According to r2SCAN+rVV10, Na2 S3 Sn1 in C2/m has a total moment μ_tot of 0.00 μB per formula unit.

At the r2SCAN meta-GGA level, RbTa2S4 in Pmmn shows a magnetic moment of 0.00 μB per formula unit.

At the r2SCAN meta-GGA level, O6 Ti1 Zr2 in I4_1/amd shows a total magnetic moment of 0.00 μB per formula unit.

According to r2SCAN meta-GGA, rubidium tungstate (Rb2WO4) in C2/m has a magnetic moment per formula unit of 0.00 μB.

At the HISS level, MnWCo3 in Cc (remark: another spin order may be lower) shows a magnetic moment per formula unit of 7.33 μB.

At the r2SCAN meta-GGA level, Ca2 F6 Sr1 in I4/mmm shows a total magnetic moment of 0.00 μB per formula unit.

According to DFT (PBEsol), Au1 Ni1 Pd1 Pt1 in Cm (remark: another spin order may be lower) has a total spin moment of 1.17 μB/formula unit.

According to r2SCAN meta-GGA, Bi1 Na1 O6 Re1 Tc1 in R3 has a total magnetic moment of 0.00 μB per formula unit.